Calculated properties

Cmcm SnSe(010) on 6H SiC(10-10) / r2SCAN+rVV10 / shortest distance across: 2.22 Å / interface dipole: -1.06 eV
LaScAg in P4/nmm / r²SCAN / electrons per atom (filled shells, Ag 4d): 9.7 / band centre from the Fermi level (filled shells, Ag 4d): -5.36 eV
B2 ScRu in Pm$\bar{3}$m / r²SCAN / unscreened plasma energy of free electrons: 7.58 eV / lowest plasmon: 11.07 eV / sunlight absorbed by an opaque piece: 38 % / daylight through a 10 nm film: 38 % / mean interband ε2 from 800 to 2500 nm: 7.1
Mn$_{2}$FeSn$_{3}$ in Cmmm / r2SCAN, with independent particles / film's extinction coefficient k at 365 nm: 2.75 / film's refractive index n at 365 nm: 2.54
NaNpO$_{4}$ in Cmmm / r²SCAN / nearest neighbours (Np–O): 1.82 Å / nearest neighbours (Na–O): 2.35 Å
Sr$_{3}$Al$_{2}$MoO$_{9}$ in P$\bar{3}$m1, conduction-band electrons / r2SCAN + SOC / Seebeck coefficient at 300 K (doping 1e+18 per cm³): -678 μV/K / Seebeck coefficient at 300 K (doping 1e+19 per cm³): -483 μV/K / Seebeck coefficient at 300 K (doping 1e+20 per cm³): -303 μV/K / Seebeck coefficient at 300 K (doping 1e+21 per cm³): -143 μV/K
YZnInTe$_{3}$ in Pnma / r2SCAN + SOC / valence spin splitting: 0.00 meV / valence spin splitting coefficient α: 0.00 eV Å / conduction spin splitting: 0.00 meV / conduction spin splitting coefficient α: 0.00 eV Å
Mg$_{3}$Ir$_{4}$Sn in Pmmm / r²SCAN / states at Fermi level with spin-orbit coupling: 0.31 per eV per atom
Ba$_{2}$GeTe$_{2}$S$_{2}$ in P2$_{1}$/m / r2SCAN+rVV10 / energy above hull: 0.0 meV/atom / cohesive energy: 4.34 eV/atom / density: 4.97 g/cm³ / formation energy with spin-orbit coupling: -1.524 eV/atom
BiCdCl in Cm / r2SCAN+rVV10 / energy above hull: 88 meV/atom / cohesive energy: 2.36 eV/atom / density: 6.53 g/cm³ / formation energy with spin-orbit coupling: -0.609 eV/atom
CoNi$_{6}$Ga in P$\bar{6}$m2, double counting: fixed, bands: pbesol, kelvin: 600 / PBEsol+DMFT at 600 K with a fixed double counting / magnetic ions' share of the states at the poorer edge of the gap by DMFT, taken as 0 if there is no gap or a wide band sets it: 0.00 %
La$_{2}$Ni$_{2}$Al in C2/c, (001) facet, terminated by half a plane of Ni over La / r²SCAN / outer atoms move out from slab middle (Ni): -0.46 Å
Bi$_{2}$Hf$_{5}$N$_{4}$ in P$\bar{3}$m1, (0001) facet / r2SCAN+rVV10 / work function: 3.80 eV
CeRu4P12 in Im-3, (100) surface, ending in 4 P over 4 Ru, from the bulk band edges / r²SCAN / surface electron affinity: 4.75 eV
Ti$_{5}$Zn$_{2}$Sn in I4/mmm / r²SCAN / states at Fermi level with spin-orbit coupling: 0.64 per eV per atom
ZrMnRuRh in F$\bar{4}$3m / r²SCAN / mean Bader charge (Zr): 1.62 e / mean Bader charge (Mn): 0.65 e / mean Bader charge (Ru): -1.09 e / mean Bader charge (Rh): -1.19 e
monoclinic CsTlI4 in P21/c, monoclinic, Cl_{I} (3-fold site), 1 out of 16 / r²SCAN / substitution energy: -0.49 eV
CmPt$_{2}$ in Fd$\bar{3}$m / r²SCAN / reflectance (450 nm): 58 % / reflectance (550 nm): 53 % / reflectance (633 nm): 57 % / reflectance (650 nm): 57 %
Ba$_{6}$Sb$_{2}$NSe in P2$_{1}$/c / r2SCAN+rVV10 / electrons per atom (filled shells, Ba 5p): 6.0 / band centre from the Fermi level (filled shells, Ba 5p): -14.41 eV / electrons per atom (filled shells, Sb 5s): 1.8 / band centre from the Fermi level (filled shells, Sb 5s): -8.96 eV / electrons per atom (filled shells, Sb 5p): 4.8 / band centre from the Fermi level (filled shells, Sb 5p): -2.15 eV
ScNb2Ru3 in P4/mmm / r²SCAN / permittivity at 633 nm (ε1): 13 / permittivity at 633 nm (ε2): 29
ordered Pt$_{2}$Ga$_{0.5}$Al$_{0.5}$ in Cmcm / r²SCAN / states at the Fermi level per eV per atom of its element (Pt 5d): 0.36 / states at the Fermi level per eV per atom of its element (Ga 4s): 0.084 / states at the Fermi level per eV per atom of its element (Ga 4p): 0.20 / states at the Fermi level per eV per atom of its element (Al 3p): 0.17
CeOS in P4/nmm / r²SCAN / nearest neighbours (Ce–O): 2.33 Å / nearest neighbours (Ce–S): 2.94 Å
anatase-type SnO2 in I41/amd, temperature: 300 / Boltzmann equation in PET-MAD, on a structure that the potential relaxed and DFT didn't / mean lattice thermal conductivity at 300 K by the Boltzmann equation in a learned potential: 23.12 W/(m K) / lattice thermal conductivity in its best direction at 300 K by the Boltzmann equation in a learned potential: 24.99 W/(m K) / lattice thermal conductivity in its worst direction at 300 K by the Boltzmann equation in a learned potential: 19.38 W/(m K) / ratio of the best direction's lattice thermal conductivity to the worst's at 300 K by the Boltzmann equation in a learned potential: 1.29 / mean lattice thermal conductivity with one isotope of each element at 300 K by the Boltzmann equation in a learned potential: 23.75 W/(m K) / mean width of the phonons, as a share of their frequency, at 300 K by the Boltzmann equation in a learned potential: 1.04 % [experiment: SnO2 (P42/mnm): thermal conductivity = 30.3 W/(m K) (ceramic, 311 K, 98% SnO2, bulk density 6.62 g/cm3)]
NaEuHfNbO$_{6}$ in F$\bar{4}$3m / r²SCAN / magnetisation: 0.62 T
AgGe$_{2}$SbTe$_{4}$ in R3m, (11$\bar{2}$6) facet / r2SCAN+rVV10 (remark: perhaps lowered by a distortion) / surface energy: 0.45 J/m²
LaYMn$_{2}$Fe$_{2}$P$_{4}$ in C222 / MACE-MPA-0 (machine-learned potential) / volume: 14.8 Å³ per atom
C$_{14}$H$_{10}$Li$_{2}$O$_{6}$ in P2$_{1}$/c / r2SCAN+rVV10 shifted to the HSE06 gap / refractive index at long wavelengths: 1.99 / electronic permittivity: 3.96 / refractive index at 589 nm: 2.35 / birefringence at long wavelengths: 0.189 / birefringence at 589 nm: 0.526 / onset of direct absorption at 1 per μm: 1.90 eV
HfNbN$_{2}$ in Pmm2 / LDA / density of states within about 0.2 eV of the Fermi level: 0.543 states/eV per atom / mean Fermi velocity: 3.343 10⁵ m/s
omega-phase Ti, (10$\bar{1}$1) facet, 20.5 Å slab / LDA (remark: doubtful: it includes the strain energy of another functional's geometry) / surface energy: 2.33 J/m² [experiment: Ti (phase not stated): mean surface energy = 1.69 J/m² (at melting point)]
SrNiCuGe in R3m / r²SCAN / permittivity at 633 nm (ε1): -4.7 / permittivity at 633 nm (ε2): 8.5
La$_{2}$RuAl in Cm / r²SCAN / states at the Fermi level per eV per atom of its element (La 5d): 0.87 / states at the Fermi level per eV per atom of its element (La 4f): 0.074 / states at the Fermi level per eV per atom of its element (Ru 4d): 0.46 / states at the Fermi level per eV per atom of its element (Al 3p): 0.41
CsCdP in P6$_{3}$/mmc / HSE06 / calculated band gap: 0.98 eV